formula  symmetry  system  functional  remark  result
barium gold zinc silicide BaAuZn2Si  No. 107  -  LDA  without LO-TO splitting  highest zone-center phonon 280 cm⁻¹
Hf2Zn3 intermetallic  No. 63  -  r²SCAN  -  formation energy -0.25 eV per atom
K4P2S6·4H2O  No. 14  -  r²SCAN  -  rms displacement at 298 K (K, a) 0.173 Å; rms displacement at 298 K (K, b) 0.164 Å; rms displacement at 298 K (K, c) 0.176 Å; rms displacement at 298 K (H, a) 0.198 Å; rms displacement at 298 K (H, b) 0.233 Å; rms displacement at 298 K (H, c) 0.200 Å
MgScNO  P4/mmm  +1.2% uniaxial strain along [001]  LDA  -  volume 10.2 Å³ per atom
Lu(TeO3)Br  No. 62  -  r²SCAN  -  electrons per atom (filled shells, Lu 5d) 1.2; band centre from the valence band top (filled shells, Lu 5d) -2.68 eV; electrons per atom (filled shells, Lu 4f) 14; band centre from the valence band top (filled shells, Lu 4f) -2.11 eV; electrons per atom (filled shells, Te 5s) 1.3; band centre from the valence band top (filled shells, Te 5s) -7.89 eV
Y4Si3S12  P21/c  -  r²SCAN  -  nearest neighbours (Si–S) 2.07 Å; nearest neighbours (Y–S) 2.70 Å
BaTiO3(11-20) [R3m] grown on RbF(100) [Fm-3m]  -  -  r2SCAN+rVV10  -  work of separation 0.59 J/m²; shortest distance across 2.17 Å; interface dipole 2.84 eV
magnesium arsenide Mg6As  No. 147  -  r²SCAN  -  magnetic moment 0.00 μB per atom
Sr2O(O3)  No. 63  -  DD-RSH-CAM with spin-orbit coupling  -  calculated band gap 6.79 eV
BaCrF6  C2/m  -  r2SCAN+U and HSE06  has imaginary modes  electronic permittivity 2.54; refractive index 1.59; birefringence 0.054; reflectance below the gap 0.052; electronic polarisability 9.01 Å³ per formula unit; highest polar longitudinal frequency 708 cm-1
Sc7Rh2Te2  Imm2  -  r²SCAN  -  volume 22.0 Å³ per atom
As2TeSe2  C2/m  holes  HSE06 + spin-orbit coupling  -  Seebeck coefficient at 900 K (doping 1e+18 per cm³) 281 μV/K; Seebeck coefficient at 900 K (doping 1e+19 per cm³) 497 μV/K; Seebeck coefficient at 900 K (doping 1e+20 per cm³) 311 μV/K; Seebeck coefficient at 900 K (doping 1e+21 per cm³) 143 μV/K
nickel indium nitride Ni6In2N  No. 123  -  r²SCAN  -  lattice constant a 3.778 Å; lattice constant c 7.533 Å
elpasolite Cs2NaBiBr6  -  -  BEEF-vdW  -  shear modulus (Hill average) 8.18 GPa; Young's modulus (Hill average) 20.78 GPa; elastic constant C11 28.97 GPa; elastic constant C12 8.05 GPa; elastic constant C44 6.94 GPa
HfAuZn4 intermetallic  No. 65  -  PET-OMAD-S (machine-learned potential)  -  volume 15.4 Å³ per atom
calcium zirconium arsenide CaZrAs2  No. 166  -  r²SCAN  -  volume 23.1 Å³ per atom